tetragonal BeZnSn<sub>2</sub>As<sub>4</sub> [I-4, #82], temperature: 300, mass of: Sn, mass: 207.2 by Boltzmann equation in r2SCAN, with Sn's mass set to 207.2 => share of κ<sub>lat</sub> due to interband phonon tunnelling at 300 K (r2SCAN, Boltzmann equation, mass substitution on one element) 0.30 %, four-phonon contribution to the total scattering rate of heat-carrying phonons at 300 K with one element's mass modified (BTE, r2SCAN) 9.0 %, phonon MFP at 50% κ<sub>L</sub> accumulation at 300 K from the r2SCAN BTE with the atomic mass of one element modified 216.2 nm, lattice thermal conductivity along the a axis at 300 K from the Boltzmann transport equation in r2SCAN with the atomic mass of one element changed 14.98 W/m·K, b-direction κ<sub>ph</sub> at 300 K from the Peierls–Boltzmann equation at the r²SCAN level, with one element assigned a different atomic mass 14.98 W/m·K, κ<sub>L</sub> along c at 300 K (r2SCAN BTE, mass of one atomic species changed) 12.81 W/m·K
orthorhombic La<sub>3</sub>AsS<sub>6</sub> [Cmc2<sub>1</sub>, #36], temperature: 300, mass of: As, mass: 10.0 by Boltzmann equation in r2SCAN+rVV10, with As's mass set to 10 => share of κ<sub>lat</sub> due to interband phonon tunnelling at 300 K (r2SCAN, Boltzmann equation, mass substitution on one element) 13.42 %, four-phonon contribution to the total scattering rate of heat-carrying phonons at 300 K with one element's mass modified (BTE, r2SCAN) 10.3 %, phonon MFP at 50% κ<sub>L</sub> accumulation at 300 K from the r2SCAN BTE with the atomic mass of one element modified 28.2 nm, lattice thermal conductivity along the a axis at 300 K from the Boltzmann transport equation in r2SCAN with the atomic mass of one element changed 1.40 W/m·K, b-direction κ<sub>ph</sub> at 300 K from the Peierls–Boltzmann equation at the r²SCAN level, with one element assigned a different atomic mass 1.33 W/m·K, κ<sub>L</sub> along c at 300 K (r2SCAN BTE, mass of one atomic species changed) 1.54 W/m·K
ZnGa4P4S [R3m], temperature: 300, mass of: S, mass: 20.0 by Boltzmann equation in r2SCAN+rVV10, with S's mass set to 20 => share of κ<sub>lat</sub> due to interband phonon tunnelling at 300 K (r2SCAN, Boltzmann equation, mass substitution on one element) 0.42 %, four-phonon contribution to the total scattering rate of heat-carrying phonons at 300 K with one element's mass modified (BTE, r2SCAN) 12.1 %, phonon MFP at 50% κ<sub>L</sub> accumulation at 300 K from the r2SCAN BTE with the atomic mass of one element modified 317.0 nm, lattice thermal conductivity along the a axis at 300 K from the Boltzmann transport equation in r2SCAN with the atomic mass of one element changed 42.90 W/m·K, b-direction κ<sub>ph</sub> at 300 K from the Peierls–Boltzmann equation at the r²SCAN level, with one element assigned a different atomic mass 42.90 W/m·K, κ<sub>L</sub> along c at 300 K (r2SCAN BTE, mass of one atomic species changed) 34.12 W/m·K
ZnBe3Te4 [R3m], temperature: 300, mass of: Te, mass: 32.1 by Boltzmann equation in r2SCAN, with Te's mass set to 32.1 => share of κ<sub>lat</sub> due to interband phonon tunnelling at 300 K (r2SCAN, Boltzmann equation, mass substitution on one element) 0.75 %, four-phonon contribution to the total scattering rate of heat-carrying phonons at 300 K with one element's mass modified (BTE, r2SCAN) 9.0 %, phonon MFP at 50% κ<sub>L</sub> accumulation at 300 K from the r2SCAN BTE with the atomic mass of one element modified 101.4 nm, lattice thermal conductivity along the a axis at 300 K from the Boltzmann transport equation in r2SCAN with the atomic mass of one element changed 28.65 W/m·K, b-direction κ<sub>ph</sub> at 300 K from the Peierls–Boltzmann equation at the r²SCAN level, with one element assigned a different atomic mass 28.65 W/m·K, κ<sub>L</sub> along c at 300 K (r2SCAN BTE, mass of one atomic species changed) 10.92 W/m·K